{"formula": "Nb2Cr4Si5", "sg": "Ibam, #72", "xc": "r²SCAN", "mean atomic volume [Å³/atom]": 13}